{"compound": "(101) AgSn₂Te₃ surface", "space_group": "Immm, orthorhombic", "method": "r²SCAN+rVV10", "E_surf [J m-2]": 0.49}
{"compound": "(111̄) NiAsO₃ surface", "space_group": "P1, triclinic", "method": "r2SCAN", "remark": "may be polar", "E_surf [J m-2]": 0.85}
{"compound": "(110) zircon-type CeSiO₄ surface", "system": "thickness t = 9.9 Å", "method": "MACE-MPA-0 (machine-learned potential)", "E_surf [J m-2]": 0.85}
{"compound": "(110) CuFeSe₂ surface", "space_group": "P4̄2m, tetragonal", "system": "terminated by a half-occupied layer of FeSe over CuSe", "method": "r2SCAN", "E_surf [J m-2]": 0.53}
{"compound": "(101̄0) Ba₃Sr₃As₂P₄ surface", "space_group": "P6̄2m, hexagonal", "system": "terminated by Ba over 2 P", "method": "r²SCAN+rVV10", "E_surf [J m-2]": 0.93}
{"compound": "(010) Y₅ZrN₆ surface", "space_group": "C2/m, monoclinic", "system": "terminated by Y₂N₂ over YZrN₂", "method": "r2SCAN", "E_surf [J m-2]": 2.17}
{"compound": "(100) orthorhombic perovskite SrNbO₃ surface", "system": "terminated by O over SrNbO", "method": "r2SCAN", "E_surf [J m-2]": 1.46}
{"compound": "Ca3SnSe4", "space_group": "P4/mmm", "system": "(112) surface", "method": "r²SCAN+rVV10", "E_surf [J m-2]": 0.61}
{"compound": "MoB3", "space_group": "R-3m", "system": "(10-12) surface", "method": "r2SCAN", "E_surf [J m-2]": 3.06}
{"compound": "(110) Ba₂RhPd surface", "space_group": "Cm, monoclinic", "method": "r2SCAN", "E_surf [J m-2]": 0.54}
{"compound": "TiV2In", "space_group": "Fm-3m", "system": "(210) surface", "method": "r2SCAN", "remark": "perhaps lowered by a distortion", "E_surf [J m-2]": 1.92}
{"compound": "TiSiSb", "space_group": "P4/nmm", "system": "(100) surface, 7.2 Å film", "method": "SOGGA", "remark": "doubtful: it includes the strain energy of another functional's geometry", "E_surf [J m-2]": 1.74}
{"compound": "ZrTi3N4", "space_group": "Pm-3m", "system": "(100) surface", "method": "r2SCAN", "E_surf [J m-2]": 1.45}
{"compound": "(011̄5) Sr₃Mn₂O₈ surface", "space_group": "R3̄m, rhombohedral", "system": "terminated by O over 2 O", "method": "r²SCAN+U", "E_surf [J m-2]": 0.66}
{"compound": "(312) Pt₂NiAl surface", "space_group": "I4/mmm, tetragonal", "method": "r²SCAN+rVV10", "E_surf [J m-2]": 2.48}
{"compound": "(111) Sr₂TmBiO₆ surface", "space_group": "P2₁/c, monoclinic", "method": "r2SCAN", "E_surf [J m-2]": 1.27}